Computed values

According to GGA-PBE, zinc-blende MnSe (F-43m) has a unit cell volume of 195.4 Å³ and a number of atoms in the cell of 8.

According to GGA-PBEsol, PbSi2CGe2 (Cm) has a unit cell volume (Z = 4) of 476.0 Å³ and a volume per atom of 19.83 Å³.

At the GGA-PBEsol level, Mo2RuTe4 (P-1) shows a unit cell volume (Z = 2) of 341.9 Å³ and a volume per atom of 24.42 Å³.

According to r²SCAN, orthorhombic SrB4S7 (Pmn21, No. 31) has a unit cell volume of 387.8 Å³ and a number of atoms in the cell of 24.

At the GGA-PBEsol level, face-centered cubic titanium shows a unit cell volume (4 atoms) of 66.66 Å³ and a volume per atom of 16.66 Å³.

According to PET-MAD-S 1.6 (machine-learned potential), rhombohedral bismuth arsenide (BiAs) (R3m, No. 160) (remark: doubtful: it relaxed to a cell whose proportions differ from the given one's by over 8%) has a unit cell volume (hexagonal axes, 6 atoms) of 174.9 Å³.

At the SevenNet-l3i5 (machine-learned potential) level, In2AlSb3 (P-3m1) shows a unit cell volume of 164.4 Å³ and a number of atoms in the cell of 6.

According to r²SCAN, TaAl3 (P63/mmc) has a unit cell volume of 126.2 Å³ and a number of formula units Z of 2.

At the GGA-PBEsol level, orthorhombic PdAg2Se (Cmcm, No. 63) shows a unit cell volume of 281.2 Å³ and a number of atoms in the cell of 16.

At the SevenNet-0 (machine-learned potential) level, monoclinic AuAg7InSn (Pm, No. 6) shows a unit cell volume (10 atoms) of 194.9 Å³.

According to HISS, orthorhombic Cd2HgMgS4 (Pmm2, No. 25) has a unit cell volume of 195.7 Å³, a number of atoms in the cell of 8 and a volume per atom of 24.46 Å³.

At the GGA-PBEsol level, orthorhombic Mg3CdO4 (Imm2, No. 44) shows a unit cell volume of 195.6 Å³, a number of atoms in the cell of 16 and a volume per atom of 12.23 Å³.